DFT results

r2SCAN+rVV10 gives rhombohedral Sr3P (R-3m, No. 166) an E_above_hull of 75 meV atom⁻¹, a cohesive energy (E_coh) of 3.08 eV/atom, an electronic DOS g(EF) of 0.47 per eV per atom, a γ_bare of 4.48 mJ/(mol K²) and a D_calc of 2.66 g/cc.

r²SCAN predicts that hexagonal LiLuSn (P6_3mc, No. 186) has an E_above_hull of 0.0 meV atom⁻¹, a cohesive energy (E_coh) of 3.73 eV/atom, an electronic DOS g(EF) of 0.17 per eV per atom, a γ_bare of 1.20 mJ/(mol K²), a D_calc of 7.63 g/cc and a formation energy E_f calculated with spin–orbit coupling (SOC) of -0.671 eV/atom.

r²SCAN gives ScTi6Ge4 (R-3m) an E_above_hull of 122 meV atom⁻¹, a cohesive energy (E_coh) of 4.97 eV/atom, an electronic DOS g(EF) of 0.72 per eV per atom, a γ_bare of 18.8 mJ/(mol K²) and a D_calc of 5.55 g/cc.

r²SCAN predicts that La2Cu7Al12 (P-3) has an E_above_hull of 62 meV atom⁻¹, a cohesive energy (E_coh) of 4.05 eV/atom, an electronic DOS g(EF) of 0.31 per eV per atom, a γ_bare of 15.3 mJ/(mol K²) and a D_calc of 4.98 g/cc.